{"formula": "KGaCl4", "sg": "I-4", "xc": "r2SCAN+rVV10", "unit cell volume [Å³]": 327.0, "number of atoms in the cell": 12, "volume per atom [Å³]": 27.25}
{"formula": "RhSbO₄", "sg": "Cmmm", "xc": "r2SCAN", "unit cell volume (Z = 2) [Å³]": 133.6, "volume per atom [Å³]": 11.13}